1. ScHf2Rh2 [Cmcm]: r²SCAN field gradient Vzz (Sc) 1.08 ×10²¹ V/m², field gradient's asymmetry (Sc) 0.86, quadrupole coupling size (Sc) 5.75 MHz, highest NQR line (Sc) 1.13 MHz
2. Sc3CrC4 [Immm]: r²SCAN elastic constant (C11) 296 GPa, elastic constant (C12) 76.3 GPa, elastic constant (C13) 84.3 GPa, elastic constant (C22) 416 GPa, elastic constant (C23) 80.7 GPa, elastic constant (C33) 382 GPa
3. Y2Au6In [P-3m1]: r²SCAN field gradient Vzz (Y) -4.50 ×10²¹ V/m², field gradient's asymmetry (Y) 0.00, field gradient Vzz (In) 3.11 ×10²¹ V/m², field gradient's asymmetry (In) 0.00, quadrupole coupling size (In) 58.1 MHz, highest NQR line (In) 9.68 MHz
4. La2RuRh3Si4 [P-4m2]: r²SCAN quadrupole coupling size (Ru) 10.2 MHz, highest NQR line (Ru) 3.06 MHz
5. PtGaO2 [P63/mmc]: G0W0@r²SCAN lifetime of electrons at 2 eV by G0W0 14.1 fs, inelastic mean free path of electrons at 2 eV by G0W0 8.0 nm, inelastic mean free path of electrons at 5 eV by G0W0 2.2 nm, lifetime of holes at 2 eV by G0W0 2.7 fs, inelastic mean free path of holes at 2 eV by G0W0 1.2 nm
6. TlCuF3 [Pm-3m]: r²SCAN bulk modulus 90 GPa
7. SrPtGe [P213]: HSE06 calculated band gap 0.00 eV
8. Mg3Ga12Al [P4/mmm]: r²SCAN permittivity at 633 nm (ε1) -52, permittivity at 633 nm (ε2) 22
9. Zr3RuO [Cmcm], (021)-oriented surface, top layer half a plane of Zr, then Zr and Ru and, on the other side, top layer half a plane of Zr, then O: r²SCAN mean surface energy 1.97 J/m², mean tensile surface stress averaged over directions 0.1 N/m
10. TiV2Se4 [C2/m]: r²SCAN energy above hull 28 meV/atom, cohesive energy 4.59 eV/atom, density 5.57 g/cm³
11. Fe2CoNi4W [P4/mmm], (1,1) superlattice: PET-OMat-S (machine-learned potential) bulk modulus 188 GPa
12. Ru3PtAl4 [Pmmm], Zn replacing Al (next to 6 Al and 8 Ru), 1 in every 16 substituted: HSE06 density of states within about 0.4 eV of the Fermi level 0.330 states/eV per atom
13. ZnInPSe [R3m]: PBEsol lowest optical phonon at the zone centre (negative if imaginary) 51.66 cm⁻¹
14. Ga3AlPBi3 [Pmm2]: r²SCAN+rVV10 density of states within about 0.4 eV of the Fermi level 0.052 states/eV per atom
15. HfPdIn [P-62m]: r²SCAN nearest neighbours (Pd–In) 2.68 Å, nearest neighbours (Hf–Pd) 2.90 Å
16. Zn3Te2Se [Cc], Ni replacing Zn, Wyckoff position 4a (0.0, 0.24, 0.52): HSE06 transition level above valence band (0/-1) 1.24 eV, transition level below conduction band (0/-1) 0.98 eV
17. tetragonal Cu2HgGeS4(001) deposited on tetragonal NdOBr(001): r²SCAN+rVV10 with HSE06 band edges (remark: 4f levels left out) valence offset (film less substrate) 2.33 eV, conduction offset (film less substrate) -2.08 eV
18. In2GeS4 [Pnma], Ga replacing Ge: DD-RSH-CAM transition level above valence band (+1/0) 0.87 eV, transition level below conduction band (+1/0) 0.56 eV, transition level above valence band (0/-1) 0.98 eV, transition level below conduction band (0/-1) 0.45 eV
19. BaCuScTeSe2 [Cmcm]: r²SCAN with spin–orbit coupling (remark: The undoped crystal's own electrons and holes change the coefficient by 10 μV/K or more up to 10¹⁸ per cm³ at 600 K and up to 10¹⁹ at 900 K, and the second set's often at heavier doping and lower temperature too. Those values hang on the gap, and on giving electrons and holes the same relaxation time. r2SCAN usually makes a gap too narrow. HSE06 gives these bands a gap of 0.93 eV) undoped Seebeck coefficient (c, 300 K) 514 μV/K, undoped Seebeck coefficient (c, 600 K) 303 μV/K, undoped Seebeck coefficient (c, 900 K) 242 μV/K
20. CrPS4 [P-1]: r²SCAN+rVV10 shifted to the HSE06 gap refractive index at 589 nm (at 42° from b) 2.29, refractive index at 589 nm (at 47° from c) 2.65, refractive index at 589 nm (at 3° from a) 2.93
21. Ba(NH3)(BH4)2 [Pnma], free carriers (electrons): r²SCAN with spin–orbit coupling Seebeck coefficient at 900 K (doping 1e+18 per cm³) -760 μV/K, Seebeck coefficient at 900 K (doping 1e+19 per cm³) -562 μV/K, Seebeck coefficient at 900 K (doping 1e+20 per cm³) -363 μV/K, Seebeck coefficient at 900 K (doping 1e+21 per cm³) -163 μV/K
22. CaPd5In2 [Immm]: r²SCAN mean Bader charge (Ca) 1.36 e, mean Bader charge (Pd) -0.54 e, mean Bader charge (In) 0.67 e
23. AlSiSe3 [P-31m], at T = 600 K: r²SCAN+rVV10 median free path (heat carriers) 26 nm, median speed (heat carriers) 3.0 km/s, median lifetime (heat carriers) 7.6 ps
24. bismuth nickel oxide [P-1]: r²SCAN+U density 8.87 g/cm³, energy above competing phases 26 meV/atom